DFT results

formula, symmetry, case, theory, remark, defect formation energy [eV]
ZrTi7N8, Fm-3m, "neutral N vacancy, site 8c at 0.25 0.25 0.25, N-rich", r2SCAN, -, 2.9
SnSi3, "P1, #1", "neutral vacant Sn site (site 1 of 2), tin-rich, 32 atoms/cell", PBEsol, -, 3.0
CaBe2N2, P4/mbm, "neutral N vacancy, N-rich", r2SCAN, -, 3.9
WCoGe2Si2, "P4/mmm, #123", "neutral vacant Ge site, 24-atom host supercell, chemical potentials taken from the elemental phases", r2SCAN+SOC, doubtful: it includes the strain energy of another functional's geometry, -1.0
CuIn5Se8, "C2, #5", "neutral vacant In site (site 2 of 4), 28-atom host supercell, chemical potentials taken from the elemental phases", PBEsol, doubtful, 3.2
Ag4SnTe5, "I-4, #82", "neutral vacant Ag site, μ_Ag at the Ag-rich limit", r2SCAN+rVV10, -, 0.8
Hf3Zr3CN5, "Pmm2, #25", "neutral vacant Hf site (site 2 of 3), 24-atom host supercell, chemical potentials taken from the elemental phases", PBEsol, doubtful, 4.7
Y8SiBi3Te4, "R-3m, #166", "neutral Y-on-Te antisite defect (site 1 of 2), 32-atom host supercell, chemical potentials taken from the elemental phases", HSE06, doubtful: it includes the strain energy of another functional's geometry, 5.5
alpha-SnS, -, "neutral vacant S site, μ_S at the S-rich limit", r2SCAN+rVV10, -, 2.5
V3CoGaSe8, "R3m, #160", "neutral vacant vanadium site, 26-atom host supercell, chemical potentials taken from the elemental phases", r2SCAN, doubtful, 4.2
Mg3Sc6O, "R-3m, #166", "neutral Mg-on-Sc antisite defect (site 1 of 2), 40-atom host supercell, chemical potentials taken from the elemental phases", MACE-MPA-0 (machine-learned potential), -, 0.2
Li2HfTeO6, "R3, #146", "neutral vacant O site (4-fold site), 70-atom host supercell, chemical potentials taken from the elemental phases", SCAN+rVV10, doubtful: it includes the strain energy of another functional's geometry, 3.3
RuAl6Si2, "P31m, #157", "neutral Al-on-Si antisite defect, 27-atom host supercell, chemical potentials taken from the elemental phases", OFR2, -, 0.4
Ga2NAs, "Cm, #8", "neutral vacant Ga site (next to 2 As and 2 N), 32-atom host supercell, chemical potentials taken from the elemental phases", PET-OMAD-S (machine-learned potential), -, 1.1
Li2MgGeO4, Pc, "neutral Mg vacancy, Mg-rich", r2SCAN, -, 9.7
C7H17EuO11, "P-1, #2", "neutral vacant C site, C-rich chemical potentials, position 2i, (x, y, z) = (0.28, 0.61, 0.2)", r2SCAN+rVV10, -, 0.6
Sr3Pt2In2, "Pbcm, #57", "neutral vacant In site, Wyckoff 4d, x = 0.36, y = 0.9, z = 0.25, indium-rich growth conditions", r2SCAN, -, 1.6
Bi3InTe6, "Cmc21, #36", "neutral vacant Bi site (site 1 of 2), 40-atom host supercell, chemical potentials taken from the elemental phases", optPBE-vdW, doubtful: it includes the strain energy of another functional's geometry, 1.3
CdAlAsTe, "R3m, #160", "neutral vacant Te site, μ_Te at the Te-rich limit", r2SCAN+rVV10, -, 1.5
Mg2ZnSb2, "P3m1, #156", "neutral Mg-on-Zn antisite defect, 45-atom host supercell, chemical potentials taken from the elemental phases", MACE-MPA-0 (machine-learned potential), -, -0.6
Co6NiGe4, "P3m1, #156", "neutral vacant Co site (site 1 of 6), 33-atom host supercell, chemical potentials taken from the elemental phases", r2SCAN, doubtful, 0.6
Pd9AgSn2, P4/mmm, "neutral Sn vacancy, 24-atom cell, from the pure elements", r2SCAN, -, 3.3
CoCO3, R-3c, "neutral C vacancy, C-rich", r2SCAN+U, -, 6.8
ZrSnPt2S8, "P3m1, #156", "neutral Li at an interstitial site, 36-atom host supercell, chemical potentials taken from the elemental phases", LDA, doubtful: it includes the strain energy of another functional's geometry, -2.0